Computed values

Cs$_{2}$ZnTeS (No. 11)
functional: r2SCAN+rVV10
shortest Zn–S bond length: 2.18 angstrom
shortest Zn–Te bond length: 2.65 angstrom
shortest Cs–S bond length: 3.35 angstrom

C$_{28}$H$_{16}$Cu$_{2}$F$_{8}$N$_{2}$O$_{10}$ (No. 2)
functional: r2SCAN+rVV10
shortest H–O bond length: 0.99 angstrom
shortest H–C bond length: 1.08 angstrom
shortest C–O bond length: 1.24 angstrom
shortest C–F bond length: 1.33 angstrom
shortest N–C bond length: 1.34 angstrom
d$_{NN}$(C–C): 1.38 angstrom

CuGeAsS (R3m)
functional: r2SCAN meta-GGA
shortest Ge–S bond length: 2.22 angstrom
shortest Cu–S bond length: 2.29 angstrom
shortest Cu–As bond length: 2.39 angstrom

RaTcH9 (P63/mmc)
functional: r2SCAN meta-GGA
shortest Tc–H bond length: 1.64 angstrom
shortest Ra–H bond length: 2.86 angstrom

Ti$_{2}$NbIr (No. 40)
functional: r2SCAN meta-GGA
shortest Ti–Nb bond length: 2.51 angstrom
d$_{NN}$(Ti–Ti): 2.55 angstrom
shortest Nb–Ir bond length: 2.79 angstrom

Mg5Au2 (Ibam)
functional: r2SCAN meta-GGA
shortest Mg–Au bond length: 2.74 angstrom

CuGa$_{4}$AlTe$_{8}$ (No. 111)
functional: r2SCAN+rVV10
shortest Cu–Te bond length: 2.56 angstrom
shortest Ga–Te bond length: 2.61 angstrom
shortest Al–Te bond length: 2.63 angstrom

Ti$_{6}$PdGaN$_{2}$ (No. 225)
functional: r2SCAN meta-GGA
shortest Ti–N bond length: 2.05 angstrom
shortest Ti–Ga bond length: 2.89 angstrom
shortest Ti–Pd bond length: 2.89 angstrom

ordered LaPt$_{2}$In$_{0.5}$Ga$_{1.5}$ (No. 115)
functional: r2SCAN meta-GGA
shortest Pt–Ga bond length: 2.48 angstrom
shortest Pt–In bond length: 2.68 angstrom
shortest La–Pt bond length: 3.31 angstrom

Hg3SeS2 (Cc)
functional: r2SCAN+rVV10
shortest Hg–S bond length: 2.54 angstrom
shortest Hg–Se bond length: 2.65 angstrom

Rb3ScAs2 (Ibam)
functional: r2SCAN+rVV10
shortest Sc–As bond length: 2.68 angstrom
shortest Rb–As bond length: 3.44 angstrom

CsIn$_{2}$MoF$_{8}$ (No. 2)
functional: r2SCAN+U
shortest In–F bond length: 1.98 angstrom
shortest Mo–F bond length: 2.06 angstrom
shortest Cs–F bond length: 3.13 angstrom